Ag2GeMgO4 [No. 82], Al_Mg, host decomposition products as atomic reservoirs by r²SCAN with HSE06 band edges (remark: further charges may be stable) → E_form at the VBM (q = +1) -1.04 eV, E_form at the VBM (q = 0) 0.89 eV
MgNScZr2 [No. 123] by HSE06 hybrid DFT → lowest ω_opt(Γ) (< 0 if imaginary) 192.0 1/cm
LaSb(100) on top of Y2SiO5(10-1) by r²SCAN+rVV10 (remark: this method failed a lab check: work of separation) → work of separation 1.31 J/m2
Ca2CoWO6 [P21/c], at 600 K by r²SCAN+U → lattice thermal conductivity along the a axis within a single 100 nm grain 2.3 W m⁻¹ K⁻¹, b-axis κ_ph within one 100 nm crystallite 2.2 W m⁻¹ K⁻¹, lattice thermal conductivity along the c axis within a single 100 nm grain 2.3 W m⁻¹ K⁻¹
Br6CsIrNi [No. 149] by r²SCAN+U+rVV10 → m(Ni) 1.64 Bohr magnetons, m(Br) 0.04 Bohr magnetons
C6H9N3OS [No. 14] by r²SCAN+rVV10 → minimum C–S interatomic distance 1.71 Å
O8ScSe2Tl [No. 164] by DFT (PBEsol) → average electron effective mass 0.62 m_e
CaS4Sr3 [No. 123] by evGW0@r²SCAN → computed E_g^dir 4.280 eV
Sr2RhZn3Ge4 [P-4m2] by r2SCAN meta-GGA → occupation n_4d per Rh atom 8.5, Rh 4d-band center vs. E_F (occupied states) -2.29 eV, occupation n_3d per Zn atom 9.9, Zn 3d-band center vs. E_F (occupied states) -7.74 eV, occupation n_4s per Ge atom 1.7, Ge 4s-band center vs. E_F (occupied states) -8.63 eV
Al2NiRu2 [No. 107], (110) face, 6.2 Å slab by r2SCAN meta-GGA → surface energy γ 2.13 J/m2
S4Se6Sn4Zr [No. 156], neutral Zr_Sn (site 3 of 4), 45-atom supercell by DD-r²SCANH → computed widest gap in the density of states around E_F 1.238 eV, computed ε(lowest unoccupied) − ε(highest occupied) 1.238 eV
Au2EuSi2 [No. 139] by r2SCAN meta-GGA → η_Q(Eu) 0.28
Fe5Pt3 [No. 139], at the lattice parameters of Fe5Co3 by BLYP → computed band gap E_g 0.00 eV
O6SSb2 [No. 18], conduction electrons by r²SCAN + SOC → (PF/τ)_max (300 K) 14 ×10¹⁰ W/(m K² s), (PF/τ)_max (600 K) 31 ×10¹⁰ W/(m K² s), (PF/τ)_max (900 K) 42 ×10¹⁰ W/(m K² s)
CaNiAgSi2 [I-4m2], on the lattice of CaNiCuSi2 by PET-OMat-S (machine-learned potential) (remark: without LO-TO splitting) → highest phonon wavenumber at q = 0 (without LO–TO splitting) 478 1/cm
Ag6O6P2SSe [No. 146] by r2SCAN meta-GGA → E_f -0.40 eV/atom
MnNNb [No. 129] by DFT (PBEsol) → bulk modulus B_0 284 GPa
C5Nb4V, (110)-cut slab, ≈9-Å-thick layer, film plane {321} in the underlying cubic frame, outermost Nb exchanged for Mo by DFT (PBEsol) → electronic density of states near the Fermi level (within about 0.2 eV) 0.492 states/eV per atom
Cu3Te4W [No. 215] by r²SCAN+rVV10 → electric field gradient V_zz at Cu -2.21 ×10²¹ V/m², η_Q(Cu) 0.00, Cu NQCC (absolute value) 11.8 MHz, highest Cu NQR frequency 5.88 MHz, electric field gradient V_zz at W 0.00 ×10²¹ V/m², electric field gradient V_zz at Te -3.04 ×10²¹ V/m²
GaS3Sc4 [No. 194] by r2SCAN meta-GGA → bulk modulus B_0 96 GPa
Cu2GaInTe4 [No. 121], p-type carriers by HSE06 + SOC → thermopower S with 1e+18 carriers/cm³ at 900 K 96 uV/K, thermopower S with 1e+19 carriers/cm³ at 900 K 377 uV/K, thermopower S with 1e+20 carriers/cm³ at 900 K 208 uV/K, thermopower S with 1e+21 carriers/cm³ at 900 K 84 uV/K
Al6CoSi2 [No. 189] by r2SCAN meta-GGA → E_f -0.10 eV/atom
CaSn2SrTe4 [No. 10], p-type carriers by r²SCAN + SOC → thermopower S with 1e+18 carriers/cm³ at room temperature 322 uV/K, thermopower S with 1e+19 carriers/cm³ at room temperature 148 uV/K, thermopower S with 1e+20 carriers/cm³ at room temperature 62 uV/K, thermopower S with 1e+21 carriers/cm³ at room temperature 36 uV/K
Nb9Se8 [No. 11] by the learned potential PET-MAD, at its own relaxed structure and not DFT's → MLIP-relaxed volume 19.08 Å3/atom, MLIP formation energy (MLIP-relaxed structures) -0.711 eV/atom, MLIP energy above competing phases (MLIP-relaxed structures) 153 meV atom⁻¹